Calculated properties

Within r2SCAN, Ta5VW4 [P4/mmm] is found to have a formation energy relative to the convex hull of 35 meV/atom, an atomization energy per atom of 7.71 eV per atom, a density of states at the Fermi level of 0.85 per eV per atom, a band-structure Sommerfeld coefficient γ_band of 20.1 mJ/(mol K²), a ρ_calc of 16.82 g/cc and a ΔHf (incl. SOC) of -0.079 eV per atom. Within r2SCAN, tetragonal RhNiFeMo [I-4m2, no. 119] is found to have a formation energy relative to the convex hull of 89 meV/atom, an atomization energy per atom of 5.17 eV per atom, a density of states at the Fermi level of 0.57 per eV per atom, a band-structure Sommerfeld coefficient γ_band of 5.36 mJ/(mol K²) and a ρ_calc of 10.1 g/cc. Within r2SCAN, Sc3MgNi [P21/m] is found to have a formation energy relative to the convex hull of 84 meV/atom, an atomization energy per atom of 3.83 eV per atom, a density of states at the Fermi level of 0.69 per eV per atom, a band-structure Sommerfeld coefficient γ_band of 8.15 mJ/(mol K²) and a ρ_calc of 3.33 g/cc. Within r2SCAN, hexagonal Al3CrHf2 [P6_3/mmc, no. 194] is found to have a formation energy relative to the convex hull of 0.0 meV/atom, an atomization energy per atom of 4.92 eV per atom, a density of states at the Fermi level of 0.44 per eV per atom, a band-structure Sommerfeld coefficient γ_band of 6.24 mJ/(mol K²), a ρ_calc of 7.90 g/cc and a ΔHf (incl. SOC) of -0.419 eV per atom.